With a fit to the RPA's screening (on r2SCAN's bands), we obtain for tetragonal silver aluminum telluride AgAlTe₂ (space group I-42d) an inverse screening radius of 1.15 Å⁻¹.